## ScGe2SbTe5 [P3m1]
rev-vdW-DF2 results
volume of the conventional unit cell (Z = 1): 262.5 Å³

## Nb-Ni-Cu compound NbNiCu2 [F-43m]
r2SCAN results
volume of the conventional unit cell (16 atoms): 205.6 Å³
volume per atom: 12.85 Å³

## SrBaS2O6 [R-3]
PBEsol results
volume of the conventional unit cell (hexagonal axes): 502.5 Å³
number of formula units Z: 3

## silver chromium oxide (Ag2CrO2) [P-3m1]
HSE06 results
volume of the conventional unit cell: 65.80 Å³
number of formula units Z: 1

## cesium indium iodide (CsInI2) [C2/c]
LDA results
remark: doubtful: it relaxed to a cell whose proportions differ from the given one's by over 8%
volume of the conventional unit cell (16 atoms): 691.9 Å³

## Ta-Au-Ag compound TaAuAg [P4/nmm]
PET-OMat-S (machine-learned potential) results
volume of the conventional unit cell (6 atoms): 107.0 Å³

## La2RuPtSi6 [Amm2]
HISS results
volume of the conventional unit cell: 357.5 Å³
number of formula units Z: 2

## Sc3CuAg2 [P4/mmm]
r2SCAN results
volume of the conventional unit cell (Z = 1): 113.5 Å³
volume per atom: 18.91 Å³

## Pb4Te3S [Pm-3m]
PET-OMAD-S (machine-learned potential) results
volume of the conventional unit cell (8 atoms): 254.1 Å³

## PbSnCu4S4Se2 [Cm]
PBEsol results
volume of the conventional unit cell: 504.7 Å³
number of formula units Z: 2

## silver zinc indium selenide (AgZn2InSe4) [I-4]
r2SCAN results
volume of the conventional unit cell (Z = 2): 403.0 Å³
volume per atom: 25.19 Å³

## cubic titanium tetrabromide
LAK results
volume of the conventional unit cell (Z = 8): 1403 Å³
volume per atom: 35.07 Å³

## Pb2V2O5(SeO3)2 [P-1]
r²SCANh results
volume of the conventional unit cell (34 atoms): 478.0 Å³

## indium gallium phosphide (In3GaP4) [P-4m2]
r2SCAN results
volume of the conventional unit cell: 194.5 Å³
number of formula units Z: 1

## Cs2CaVF6 [Fm-3m]
r²SCAN+U results
volume of the conventional unit cell: 677.2 Å³
number of formula units Z: 4

## silver bromide (AgBr3) [R-3m]
r2SCAN results
volume of the conventional unit cell (hexagonal axes): 375.9 Å³
number of atoms in the cell: 12
volume per atom: 31.32 Å³